Simulation summary

RhAl5 [No. 140] by r2SCAN => ρλ product along the least favorable axis 28.2 ×10⁻¹⁶ Ω m²
Ba2Pd6AgSb [C2/m] by r2SCAN => ρλ product along the least favorable axis 50.3 ×10⁻¹⁶ Ω m²
Ba3Al2 [No. 65] by r2SCAN => ρλ product along the least favorable axis 45.9 ×10⁻¹⁶ Ω m²
MgRuGa2 [P21/c] by r2SCAN => ρλ product along the least favorable axis 64.0 ×10⁻¹⁶ Ω m²